Computed values

rubidium bromide (F4̄3m, #216) by MACE-MPA-0 (machine-learned potential) → unit cell volume (Z = 4) 467.9 Å³
ZnAlPSe (R3m, #160) by DFT-r2SCAN → unit cell volume (hexagonal axes) 257.9 Å³, number of atoms in the cell 12
Ba₅Au(PO₄)₃ (P6₃/m, #176) by DFT-r2SCAN → unit cell volume (Z = 2) 714.4 Å³
Ni₂AuSn₄ (R3̄m, #166) by DFT-r2SCAN → unit cell volume (hexagonal axes, Z = 3) 413.5 Å³
Zn3CdHg6S2Te8 (Cm) by DFT-r2SCAN → unit cell volume (40 atoms) 1254 Å³, volume per atom 31.34 Å³
DyRu₂Si₂ (I4/mmm, #139) by DFT-r2SCAN → unit cell volume (Z = 2) 164.7 Å³, volume per atom 16.47 Å³
LuVO3 (R-3) by DFT-r2SCAN → unit cell volume (hexagonal axes) 353.4 Å³, number of atoms in the cell 30
Ni₃GeS (Pnma, #62) by r²SCAN+rVV10 → unit cell volume (20 atoms) 256.2 Å³
AgInSe₂O₈ (C2/m, #12) by DFT-r2SCAN → unit cell volume (Z = 2) 350.4 Å³
carborundum (Cm, #8) by optB86b-vdW → unit cell volume (16 atoms) 178.6 Å³, volume per atom 11.16 Å³
fcc iridium (Fm3̄m, #225) by GFN1-xTB (tight binding) → unit cell volume 61.00 Å³, number of atoms in the cell 4
BaSr₂Cr₂O₆ (I4/mmm, #139) by PBE+U → unit cell volume (22 atoms) 328.7 Å³
Zn3InGaO6 (R3m) by DFT-r2SCAN → unit cell volume (hexagonal axes) 387.4 Å³, number of formula units Z 3, volume per atom 11.74 Å³
Ti₁₀NbW₂MoN₁₄ (P1, #1) by DFT-r2SCAN → unit cell volume 272.4 Å³, number of atoms in the cell 28
WAl₅ (R32, #155) by MACE-MPA-0 (machine-learned potential) → unit cell volume (hexagonal axes) 272.2 Å³, number of formula units Z 3
SrInI₃ (Cmcm, #63) by r²SCAN+rVV10 → unit cell volume 837.8 Å³, number of atoms in the cell 20
Bi₂SbAs (Fd3̄m, #227) by r²SCAN+rVV10 → unit cell volume 1855 Å³, number of formula units Z 16
GaIn₂ (P3̄m1, #164) by PW91 → unit cell volume (3 atoms) 74.22 Å³, volume per atom 24.74 Å³
NaInTe2 (I4/mcm) by DFT-HSE06 → unit cell volume 506.1 Å³, number of formula units Z 4, volume per atom 31.63 Å³
GdIrCl₆ (C2, #5) by r²SCAN+rVV10 → unit cell volume (Z = 2) 403.0 Å³
demicheleite-(I) (bismuth thioiodide) by r²SCAN+D4 → unit cell volume 377.9 Å³, number of formula units Z 4
L12 TiCo3 (Pm-3m) by DFT-r2SCAN → unit cell volume 46.16 Å³, number of formula units Z 1
alamosite (lead(II) metasilicate) by DFT (LDA) → unit cell volume 852.6 Å³, number of atoms in the cell 60, volume per atom 14.21 Å³
PtTiCuAl₃ (Pmm2, #25) by DFT-PBEsol → unit cell volume 100.4 Å³, number of atoms in the cell 6
Ba₂Mg₄BiAs₃ (Cm, #8) by DFT (LDA) → unit cell volume (20 atoms) 546.2 Å³, volume per atom 27.31 Å³
Fe5Ga3O12 (Cm) by r²SCAN+U → unit cell volume (40 atoms) 436.4 Å³
NpV₂PoO₈ (Cm, #8) by r²SCAN+U → unit cell volume 344.2 Å³, number of atoms in the cell 24
CsRbBr₂F₂ (I4mm, #107) by PET-MAD-S 1.6 (machine-learned potential) → unit cell volume 348.4 Å³, number of atoms in the cell 12
GdB (R-3m) by r²SCAN+rVV10 → unit cell volume (hexagonal axes) 207.5 Å³, number of formula units Z 6
LaSeBr (P4/nmm) by DFT (LDA) → unit cell volume (6 atoms) 156.9 Å³
alpha-aluminium by DFT-PBE → unit cell volume 65.60 Å³, number of atoms in the cell 4
Na₃SbS₂Se₂ (Fmm2, #42) by DFT-PBEsol → unit cell volume 774.1 Å³, number of formula units Z 4